Calculations on LaYGaSi in F-43m, cubic with r2SCAN+D3(BJ) yield an electronic DOS in a window of about ±0.2 eV centered on the Fermi energy of 0.589 states/eV per atom and an average v_F of 4.756 10⁵ m/s.
Calculations on ScZr4 in I4/m with rev-vdW-DF2 yield an enthalpy of formation of 0.02 eV per atom.
Calculations on a film of InTe (111) on Pd3S (001) with r2SCAN+rVV10 yield a work of interfacial separation of 2.11 J m⁻², a shortest nearest-neighbour distance across the interface of 2.59 Å and a ΔΦ (InTe relative to Pd3S) of -0.767 eV.
Calculations on Na3In3SnS8 in R-3m, rhombohedral with HSE06 yield a theoretical electronic band gap of 2.47 eV.
With r2SCAN, we obtain for Ba2Sn in Pnma, orthorhombic (for T = 300 K) a lattice contribution to the thermal conductivity parallel to a of 0.75 W m-1 K-1, a phonon thermal conductivity along b of 0.80 W m-1 K-1 and a κ_ph ∥ c of 0.82 W m-1 K-1.
Calculations on the AlSb/In0.1875Al0.8125As0.3125Sb0.6875 heterojunction on a (110) InAs substrate with HSE06+SOC yield a conduction band lineup (In0.1875Al0.8125As0.3125Sb0.6875 measured from AlSb) of 0.002 eV, a valence band lineup (AlSb measured from In0.1875Al0.8125As0.3125Sb0.6875) of 0.126 eV, a theoretical band gap E_g of AlSb of 1.362 eV and a theoretical band gap E_g of In0.1875Al0.8125As0.3125Sb0.6875 of 1.489 eV.
With r2SCAN, we obtain for TiCr3Ge2C2 in P3m1, trigonal a real part of the relative permittivity at 633 nm of 4.0 and an imaginary part of the relative permittivity at 633 nm of 22.
Calculations on Co3Ti3Te2O16 in Cm, monoclinic with r2SCAN+U yield a total spin magnetic moment with spin-orbit coupling of 3.00 μB per formula unit.